Simulation summary

Task: estimate the r²SCAN result for Er₅Mg₂₄ (I4̄3m).
Answer: optical reflectivity R at 450 nm 70 %, optical reflectivity R at 550 nm 70 %, optical reflectivity R at 633 nm 76 % and optical reflectivity R at 650 nm 76 %

Q: What does r²SCAN give for CsCoPu₂S₄ (Cmcm)?
A: The minimum Co–S interatomic distance is 2.32 Å, the minimum Pu–S interatomic distance is 2.77 Å and the minimum Cs–S interatomic distance is 3.41 Å.

Task: estimate the r2SCAN+rVV10 result for Sn(100) on top of YGa₂(101̄1).
Answer: ideal work of separation 1.38 J m⁻², smallest cross-interface atomic separation 2.73 Å and Φ(Sn) − Φ(YGa₂) -0.115 eV

Q: What does PET-OMat-S (machine-learned potential) give for SbB₃N₄ (P4̄m2) (remark: without LO-TO splitting)?
A: The highest optical phonon frequency at Γ is 1063 1/cm.

Q: What does an optimally tuned hybrid (PBE-based) give for HgMoAsPSe₂ (P3m1)?
A: The tuned short-range Hartree–Fock exchange fraction is 37.4 % and the spread of the WF selected for tuning is 4.85 Å².

Q: What does r²SCAN give for IrNiGeSi (Pmc2₁)?
A: The formation energy per atom is -0.4 eV/atom.

Task: estimate the r2SCAN shifted to the HSE06 gap result for SrHgO2 (R-3m).
Answer: RI (long-wavelength limit) 1.91, electronic part of the relative permittivity (εel) 3.66, refractive index n (λ = 589 nm) 1.97, birefringence in the long-wavelength limit 0.320, Δn at 589 nm 0.359 and νd 24

Task: estimate the r²SCAN result for AgMgGaF6 (P-31c) (at 300 K).
Answer: heat-carrier mean free path (median) 8.0 nm, v_median of heat-carrying phonons 1.9 km/s and median phonon lifetime (heat-carrying modes) 4.3 ps

Task: estimate the r2SCAN+rVV10 result for monolayer MoS2 on Ta(111) (remark: the sheet didn't stay whole).
Answer: work of adhesion W_adh for rigid separation 2.14 J m⁻², interfacial separation d_int 1.89 Å, contact work function 3.89 eV and ΔE_vac on adding the sheet 0.846 eV

Task: estimate the r²SCAN result for SrPd₃AgAu (P6̄m2).
Answer: optical reflectivity R at 450 nm 54 %, optical reflectivity R at 550 nm 58 %, optical reflectivity R at 633 nm 57 % and optical reflectivity R at 650 nm 57 %

Task: estimate the r²SCAN result for La2Pd3CuAs4 (P-4m2).
Answer: La 5d electron count per atom (filled states) 2.1, EF-referenced center of mass of the occupied La 5d partial DOS -2.96 eV, La 4f electron count per atom (filled states) 0.2, EF-referenced center of mass of the occupied La 4f partial DOS -1.92 eV, Pd 4d electron count per atom (filled states) 9.2 and EF-referenced center of mass of the occupied Pd 4d partial DOS -3.80 eV

Q: What does r²SCAN give for the Pd₅B₃ (213) surface (I4/mcm)?
A: The surface energy is 1.0 J m⁻².

Task: estimate the GGA-PBEsol result for AlVO₄ (aluminium orthovanadate) (P2/c) (under 3 GPa).
Answer: low-frequency dielectric constant 32

Q: What does RPA+ on r2SCAN's orbitals give for migration of the F interstitial in wurtzite gallium mononitride (1- charge state) (remark: this method missed its lab check)?
A: The ΔEm ([0 0 1] direction) is 2.05 eV.

Q: What does r2SCAN with HSE06 band edges give for Zr5Pb3 on ZnO(0001) (remark: this method failed its lab check)?
A: The n-type Schottky barrier is -0.84 eV and the p-type Schottky barrier is 3.34 eV.

Task: estimate the HSE result for LiLaSbH (P4/nmm).
Answer: computed lowest direct bandgap 0.43 eV, computed band gap including spin-orbit coupling 0.31 eV and computed SOC-corrected minimum direct gap 0.36 eV

Task: estimate the HSE result for Y₆BiAs₅ (C2/m).
Answer: computed energy band gap 0.0 eV

Q: What does r²SCAN give for paranatrolite (Na₂Al₂Si₃O₁₀·3H₂O)?
A: The 44 component of the elastic stiffness tensor in Voigt notation is 45.7 GPa, the 55 component of the elastic stiffness tensor in Voigt notation is 28.3 GPa, the 66 component of the elastic stiffness tensor in Voigt notation is 25.0 GPa, the 15 component of the elastic stiffness tensor in Voigt notation is -5.6 GPa, the 25 component of the elastic stiffness tensor in Voigt notation is -5.9 GPa and the 35 component of the elastic stiffness tensor in Voigt notation is -0.6 GPa.

Task: estimate the r2SCAN+rVV10 result for Sb(SO₄)₂ (P3̄m1).
Answer: main component Vzz of the EFG tensor at Sb 5.87 ×10²¹ V/m², Sb quadrupolar asymmetry parameter ηQ 0.00, Sb NQCC (absolute value) 77.1 MHz, highest-frequency Sb NQR line 23.1 MHz, main component Vzz of the EFG tensor at S -5.51 ×10²¹ V/m² and S quadrupolar asymmetry parameter ηQ 0.00

Q: What does HSE give for Ga on Zr's site next to interstitial F in monoclinic ZrO2 (P21/c) (remark: Ga_Zr–F_i(+1) can rearrange into a lower defect; a lower state of Ga_Zr–F_i(+1) may be missing; the host may rearrange around Ga_Zr(+2); F_i(+1) can rearrange into a lower defect; F_i can rearrange into a lower defect)?
A: The binding energy Eb (Fermi level at the host's own trapped hole's level, isolated defects minus complex) is 1.90 eV.

Task: estimate the r²SCAN result for K₃Li₂RuF₉ (P3̄m1).
Answer: Weiss temperature -1.5 K

Q: What does r²SCAN give for Ba₃Si₂₃ (Pm3̄n)?
A: The rigidity modulus is 53.0 GPa, the modulus of elasticity is 132 GPa, the Poisson's ratio ν is 0.24, the crystal density is 3.25 g/cm^3, the hydrostatic bulk modulus is 84.3 GPa and the universal elastic anisotropy index is 0.00.

Task: estimate the MS-B86bl result for NiCoAl₄ (P3m1) (remark: doubtful).
Answer: electronic density of states near the Fermi level (within about 0.2 eV) 0.440 states/eV per atom

Task: estimate the r²SCAN result for Y₆MgNi₂ (Immm).
Answer: optical reflectivity R at 450 nm 51 %, optical reflectivity R at 550 nm 53 %, optical reflectivity R at 633 nm 56 % and optical reflectivity R at 650 nm 57 %

Q: What does PET-OMat-S (machine-learned potential) give for SbGeSi₆ (R3)?
A: The modulus of rigidity (Hill average) is 32.21 GPa, the Hill-averaged Young's modulus is 82.65 GPa, the C11 is 98.96 GPa, the C12 is 41.89 GPa, the C13 is 44.50 GPa and the C33 is 112.2 GPa.

Task: estimate the r2SCAN+rVV10 shifted to the HSE06 gap result for C₂H₅N₃O₄S₂ (P2₁2₁2₁).
Answer: refractive index along the a axis at 589 nm 1.73, refractive index for 589 nm light polarised parallel to the b-axis 1.82 and nc(589 nm) 1.65

Q: What does mBEEF give for Sr₃ZnS₄ (P4/mmm)?
A: The directionally averaged hole effective mass (harmonic mean) is 0.935 mₑ.

Task: estimate the r2SCAN+U shifted to the HSE06 gap result for Li2Fe2NpO6 (C2/m).
Answer: RI (long-wavelength limit) 2.34, electronic part of the relative permittivity (εel) 5.47, refractive index n (λ = 589 nm) 2.43, birefringence in the long-wavelength limit 0.266, Δn at 589 nm 0.553 and threshold energy for direct absorption of 1 per micrometer 1.81 eV

Q: What does r2SCAN with HSE06 band edges give for an O-site vacancy in Mg₂GeO₄ (magnesium orthogermanate) (Pnma) (Wyckoff position 8d at (0.16, 0.52, 0.27), chemical potential limit that minimizes the defect formation energy) (remark: further charges may be stable)?
A: The midgap formation energy is 1.49 eV.

Q: What does r²SCAN give for DyPtSb (F4̄3m) (evaluated at temperature T = 600 K)?
A: The force from third-order IFCs as % of that from second-order IFCs at classical thermal displacements is 22, the percentage contribution of four-phonon processes to the scattering of heat-carrying phonons is 14 and the coherence contribution to lattice thermal conductivity in percent is 4.

Q: What does r2SCAN+U+rVV10 give for RbCoSbCl6 (P312)?
A: The magnitude of ms(Co) with SOC is 2.68 Bohr magnetons and the net spin moment with SOC is 3.00 μB per formula unit.

Task: estimate the r2SCAN+rVV10 result for Ag₄MnTe₄ (I4̄2m).
Answer: vibrational free energy F_vib at T = 50 K 16 meV/atom, vibrational free energy F_vib at T = 100 K 6 meV/atom, vibrational free energy F_vib at T = 200 K -27 meV/atom, vibrational free energy F_vib at T = 298 K -72 meV/atom, vibrational free energy F_vib at T = 600 K -254 meV/atom and vibrational free energy F_vib at T = 1000 K -557 meV/atom